Crystal; Space group; System; Method; Result
Al1 Co1 Cu1; I4mm; ε_[100] = +1.5%, uniaxial; DFT-LDA; "density of states within about 0.2 eV of the Fermi level 0.484 states/eV per atom; mean Fermi velocity 3.877 10⁵ m/s"
Tl2BaThS4; P2/m; -; r²SCAN+rVV10; "electron mass (at 5° from [101]) 0.62 m_e; electron mass (along b) 0.88 m_e; electron mass (at 4° from [10−1]) 9.9 m_e"
Al3 O6 V1; R3; -; r²SCAN+U; "largest atomic moment 1.53 μB; magnetisation 0.00 T; lead of parallel spins over the best other order -2 meV per magnetic atom"
Mn5Co6Al; Cmmm; -; r2SCAN meta-GGA; "nearest neighbours (Mn–Co) 2.44 Å; nearest neighbours (Co–Al) 2.48 Å"